First-principles data

monoclinic Nb₄C₂N (P2/c, monoclinic) was studied in r²SCAN, where its formation energy equals -0.82 eV per atom.

Within r²SCAN, hexagonal Sc₃BeAl₃Si₂ (P6̄2m, hexagonal) is found to have a bulk modulus of 103 GPa.

orthorhombic Li₂B₂O₃F₂ (Ccc2, orthorhombic) was studied in r²SCAN, where its magnetic moment equals 0.00 Bohr magnetons per atom.

triclinic Hg₂ReO₄(OH) (P1̄, triclinic) was studied in PET-MAD, harmonic (on a structure that the potential relaxed and DFT didn't), where its minimum optical mode frequency at Γ from a machine-learning force field (MLFF, imaginary modes negative) equals 32 cm-1, its highest Γ-point phonon frequency without LO-TO splitting (machine-learning potential) equals 3512 cm-1, its MLIP-predicted frequency of the softest cell-doubling mode (negative for an unstable mode) equals -12 cm-1, its largest imaginary phonon frequency from a machine-learning potential (given as negative, 0 if none) equals -12 cm-1 and its MLIP maximum phonon frequency equals 3525 cm-1.

Within PBEsol+DMFT at 600 K, trigonal Ni₂TeO₆ (P312, trigonal) (double counting: following, kelvin: 600) is found to have a magnetic-ion character at the poorer band edge in DMFT, set to 0 if gapless or if a wide band determines the gap of 2 %.

tetragonal ZrVC₂ (P4/mmm, tetragonal) was studied in PBEsol, where its bulk modulus equals 259 GPa.

orthorhombic Mg₂ZnBN₃ (Pmmm, orthorhombic) was studied in r²SCAN+rVV10, where its ρ equals 3.16 g/cc and its cohesive energy per atom equals 4.39 eV per atom.

Within r²SCAN+rVV10, monoclinic Tl₃InCl₆ (P2₁/c, monoclinic) is found to have a computed band gap of 3.29 eV.

Within AM05, tetragonal TaRu₂Al (P4/mmm, tetragonal) is found to have a formation energy of -0.64 eV per atom.

Within PBEsol, PbCdSe2 (R-3m) is found to have a lowest optical phonon frequency at Γ (imaginary shown as negative) of 62.30 cm-1.

Within r²SCAN, rhombohedral Li₂PdAg₂ (R3̄m, rhombohedral) is found to have an average volume per atom of 15.4 Å3/atom.

Ge3N4 (C2/m) (start: r²SCAN) was studied in GW (G₀W₀@r²SCAN), where its computed band gap equals 2.82 eV.

orthorhombic UO₂ (uranium dioxide) (Immm, orthorhombic) was studied in r²SCAN, where its magnetic moment equals 0.67 Bohr magnetons per atom.

monoclinic GeSi₂N₄ (P2₁/m, monoclinic) was studied in HSE06, where its computed smallest valence-to-conduction band separation at the same k-point equals 5.46 eV, its ρ equals 3.99 g/cc and its decomposition energy ΔE_d (compound minus competing phases) equals 8 meV atom⁻¹.

Within PBEsol, Na2O (Fm-3m) is found to have a VRH Poisson's ratio of 0.229, an aggregate compressional wave velocity V_P of 6.123 km s⁻¹, a transverse acoustic velocity v_T in polycrystalline form of 3.629 km s⁻¹ and a Debye temperature from elastic constants of 495.5 K.

Within r²SCAN, Co3CuN (Pm-3m) is found to have an average volume per atom of 10.3 Å3/atom.